Task: estimate the r2SCAN+rVV10 with HSE06 band edges result for the I$\bar{4}$2d zinc silicon arsenide (110)/F$\bar{4}$3m copper(I) chloride (110) interface (remark: this method missed its lab check).
Answer: valence band offset (ZnSiAs$_{2}$ relative to CuCl) 0.70 eV and conduction band offset (ZnSiAs$_{2}$ relative to CuCl) 0.03 eV

Q: What does r2SCAN+rVV10 with HSE06 band edges give for the Pnma molybdenum trioxide (100)/F$\bar{4}$3m gallium phosphide (110) interface?
A: The valence band offset (MoO$_{3}$ relative to GaP) is -2.04 eV and the conduction band offset (MoO$_{3}$ relative to GaP) is -1.05 eV.

Task: estimate the r2SCAN+rVV10 with HSE06 band edges result for the I$\bar{4}$2m copper tungsten sulfide (001)/P4$_{2}$/nmc hafnium oxide (100) interface.
Answer: valence band offset (Cu$_{2}$WS$_{4}$ relative to HfO$_{2}$) 0.58 eV and conduction band offset (Cu$_{2}$WS$_{4}$ relative to HfO$_{2}$) -3.42 eV

Task: estimate the r2SCAN+rVV10 with HSE06 band edges result for the R$\bar{3}$m barium hexafluorotitanate (10$\bar{1}$0)/F$\bar{4}$3m boron nitride (110) interface.
Answer: valence band offset (BaTiF$_{6}$ relative to BN) -4.38 eV and conduction band offset (BaTiF$_{6}$ relative to BN) -3.53 eV

Task: estimate the r2SCAN+rVV10 with HSE06 band edges result for the P$\bar{1}$ calcium pyrovanadate (001)/P6$_{3}$/mmc tungsten disulfide (0001) interface.
Answer: valence band offset (Ca$_{2}$V$_{2}$O$_{7}$ relative to WS$_{2}$) -2.32 eV and conduction band offset (Ca$_{2}$V$_{2}$O$_{7}$ relative to WS$_{2}$) 0.687 eV

Task: estimate the r2SCAN+rVV10 with HSE06 band edges result for the F$\bar{4}$3m beryllium sulfide (110)/F$\bar{4}$3m indium arsenide (110) interface.
Answer: valence band offset (BeS relative to InAs) -1.69 eV and conduction band offset (BeS relative to InAs) 2.10 eV

Task: estimate the r2SCAN+rVV10 with HSE06 band edges result for the Pnma calcium zirconate (010)/Pnnm iron diphosphide (101) interface.
Answer: valence band offset (CaZrO$_{3}$ relative to FeP$_{2}$) -2.58 eV and conduction band offset (CaZrO$_{3}$ relative to FeP$_{2}$) 1.44 eV

Task: estimate the r2SCAN+rVV10 with HSE06 band edges result for the I$\bar{4}$2d copper aluminum ditelluride (001)/P$\bar{4}$m2 InGaSb$_{2}$(100) [zincblende (110)] interface.
Answer: valence band offset (CuAlTe$_{2}$ relative to InGaSb$_{2}$) -0.68 eV and conduction band offset (CuAlTe$_{2}$ relative to InGaSb$_{2}$) 1.32 eV

Q: What does r2SCAN+rVV10 with HSE06 band edges give for the R$\bar{3}$m NaTmS$_{2}$(10$\bar{1}$4)/F$\bar{4}$3m ThNiSn(110) interface (remark: 4f levels left out)?
A: The valence band offset (NaTmS$_{2}$ relative to ThNiSn) is -2.35 eV and the conduction band offset (NaTmS$_{2}$ relative to ThNiSn) is 0.58 eV.

Q: What does r2SCAN+rVV10 with HSE06 band edges give for Fd-3m ZnGa2O4(110) on F-43m SiC(110)?
A: The valence band offset (ZnGa$_{2}$O$_{4}$ relative to SiC) is -1.67 eV and the conduction band offset (ZnGa$_{2}$O$_{4}$ relative to SiC) is 0.529 eV.

Task: estimate the r2SCAN+rVV10 with HSE06 band edges result for the P3m1 CuScS$_{2}$(11$\bar{2}$0)/F$\bar{4}$3m silicon carbide (110) interface.
Answer: valence band offset (CuScS$_{2}$ relative to SiC) 0.87 eV and conduction band offset (CuScS$_{2}$ relative to SiC) 0.50 eV

Q: What does r2SCAN+rVV10 with HSE06 band edges give for the Fm$\bar{3}$m cadmium oxide (100)/P2/c magnesium tungstate (11$\bar{1}$) interface, lattice match 2?
A: The valence band offset (CdO relative to MgWO$_{4}$) is 1.18 eV and the conduction band offset (CdO relative to MgWO$_{4}$) is -2.76 eV.

Task: estimate the r2SCAN+rVV10 with HSE06 band edges result for the P6$_{3}$mc beryllium oxide (10$\bar{1}$0)/R$\bar{3}$ chromium triiodide (0001) interface.
Answer: valence band offset (BeO relative to CrI$_{3}$) -2.49 eV and conduction band offset (BeO relative to CrI$_{3}$) 5.63 eV

Task: estimate the r2SCAN+rVV10 with HSE06 band edges result for Fm-3m ZrO2(110) on R-3 ZnTiO3(10-14).
Answer: valence band offset (ZrO$_{2}$ relative to ZnTiO$_{3}$) 0.581 eV and conduction band offset (ZrO$_{2}$ relative to ZnTiO$_{3}$) 0.815 eV

Q: What does r2SCAN+rVV10 with HSE06 band edges give for the I$\bar{4}$2d CuBS$_{2}$(101)/Fm$\bar{3}$m hafnium oxide (110) interface?
A: The valence band offset (CuBS$_{2}$ relative to HfO$_{2}$) is 2.09 eV and the conduction band offset (CuBS$_{2}$ relative to HfO$_{2}$) is -0.61 eV.

Task: estimate the r2SCAN+rVV10 with HSE06 band edges result for the P6$_{3}$/mmc tungsten disulfide (0001)/P4/nmm praseodymium oxyiodide (001) interface (remark: 4f levels left out).
Answer: valence band offset (WS$_{2}$ relative to PrOI) 1.48 eV and conduction band offset (WS$_{2}$ relative to PrOI) -1.34 eV